Calculated properties

formula & space group & system & theory & remark & result \\
\hline
L21 VRu2Ge & - & - & r2SCAN & - & magnetic polarization J 0.22 T; Fermi-level spin polarization 98 % \\
Ag2CdSnSe2S2 & C2 & - & HSE06 with spin-orbit coupling where it matters, averaged at 300 K, over all directions & - & direction-averaged hole mass from HSE06 0.81 m₀ \\
MgHgZn2Te4 & P-4m2 & - & HISS & - & lowest zone-center optical phonon frequency (negative if imaginary) 32.75 1/cm \\
AuAg3La4 & #6 & - & r2SCAN & - & 11 component of the elastic stiffness tensor in Voigt notation 81.7 GPa; 12 component of the elastic stiffness tensor in Voigt notation 48.6 GPa; 13 component of the elastic stiffness tensor in Voigt notation 52.4 GPa; 22 component of the elastic stiffness tensor in Voigt notation 84.6 GPa; 23 component of the elastic stiffness tensor in Voigt notation 42.0 GPa; 33 component of the elastic stiffness tensor in Voigt notation 67.5 GPa \\
TiCa3OS4 & #123 & - & r2SCAN & - & calculated smallest direct band-gap energy Eg,dir 1.14 eV \\
V2ZnCaO6 & #2 & - & HSE06 & - & magnitude of the largest V magnetic moment within atomic spheres 0.74 Bohr magnetons \\
Mo2AmO7F & #13 & - & r2SCAN & - & mean Bader effective charge QB of Am 2.32 e; mean Bader effective charge QB of Mo 2.79 e; mean Bader effective charge QB of O -1.02 e; mean Bader effective charge QB of F -0.75 e \\
URb4S5 & #79 & - & r²SCAN+rVV10 & - & m*_DOS (electrons) 36 m₀; conduction-band effective DOS at 300 K 5.3e+21 per cm³; energy separation to the next conduction band 0.15 eV; effective mass of holes 8.8 m₀; hole density-of-states effective mass 6.4 m₀; effective density of states at the valence band edge at 300 K 4.1e+20 per cm³ \\
paramelaconite (Cu4O3) & - & - & PBE0 & in its own antiferromagnetic order & magnetic moment per atom 0.0 μB per atom \\
Rb4H4Te2O10·10H2O & #2 & - & r2SCAN & - & H–O nearest-neighbor distance 0.97 angstrom; Te–O nearest-neighbor distance 1.85 angstrom; Rb–O nearest-neighbor distance 2.83 angstrom \\
AgFr5PoO2 & #123 & - & r²SCAN+rVV10 & - & average volume per atom 41 A^3/atom \\
NpGaK2O6 & #225 & - & r2SCAN & - & convex hull distance ΔE_hull 81 meV/atom; cohesion energy 4.94 eV per atom; mass density 6.12 g/cm^3; formation energy per atom including spin-orbit coupling -2.387 eV per atom \\
La2Pd5Al3 & Ibam & - & r2SCAN & - & mean Bader effective charge QB of La 1.59 e; mean Bader effective charge QB of Pd -1.51 e; mean Bader effective charge QB of Al 1.46 e \\
FeBiSr2O6 & #225 & - & r²SCAN+U & - & convex hull distance ΔE_hull 32 meV/atom; mass density 6.68 g/cm^3; formation energy per atom including spin-orbit coupling -2.107 eV per atom \\
wurtzite GaN & #186 & boron at the gallium position complexed with tin at the gallium position & r2SCAN & - & minimum energy found with respect to the nearest pair for charge +1 and defect–defect distance 4.5 Å 0.09 eV \\
Ag5Au6Zn & Cmmm & - & r2SCAN & - & zz component of the Zn electric-field-gradient tensor in its principal axis system -1.13 ×10²¹ V/m²; EFG asymmetry (Zn) 0.33; magnitude of CQ(Zn) 3.35 MHz; highest nuclear quadrupole resonance frequency of zinc 0.984 MHz \\
ScNaRb2Sb2 & #72 & - & r²SCAN+rVV10 & - & zz component of the Sb electric-field-gradient tensor in its principal axis system 8.28 ×10²¹ V/m²; EFG asymmetry (Sb) 0.04; magnitude of CQ(Sb) 109 MHz; highest nuclear quadrupole resonance frequency of antimony 32.6 MHz \\
Bi2InBaCs2 & #26 & - & r²SCAN+rVV10 & - & number of electrons in occupied 5p states per In atom 1.9; number of electrons in occupied 6s states per Bi atom 1.8; centroid of the occupied Bi 6s PDOS (EF = 0) -10.66 eV; number of electrons in occupied 6p states per Bi atom 4.2; centroid of the occupied Bi 6p PDOS (EF = 0) -1.96 eV \\
Zr3Al3C5 (0001) on top of SrBi2Ta2O9 (100) & - & - & r²SCAN+rVV10 & - & minimum distance across the interface d_min 1.76 angstrom; dipole-induced potential shift at the interface -1.91 eV \\
BaLi3NaB6O12 & #148 & (10-11) slab, outermost layer O, subsurface Li, B, O, O and 2 O, from the bulk band edges & r2SCAN & - & surface IP 7.0 eV \\
RuB2 (110) on top of K2HgO2 (001) & - & - & r²SCAN+rVV10 & - & minimum distance across the interface d_min 3.18 angstrom; dipole-induced potential shift at the interface 2.22 eV \\
a-Al$_{2}$O$_{3}$–TiO$_{2}$–Sc$_{2}$O$_{3}$ (43.4 mol% Al$_{2}$O$_{3}$, 45 mol% TiO$_{2}$, 11.6 mol% Sc$_{2}$O$_{3}$) & - & - & r²SCAN+rVV10 & a learned potential made the glass & electronic contribution to the dielectric constant 3.78; static relative permittivity 15.1 \\
C3H11MnNO8P2 & #2 & - & HSE06 & - & magnitude of the largest Mn magnetic moment within atomic spheres 4.23 Bohr magnetons \\
TiPt3Zn2 & P4/mmm & - & r2SCAN & - & MFA critical temperature Tc 459 K; Curie–Weiss temperature 455 K; spin wave (SW) bandwidth WSW 708 meV \\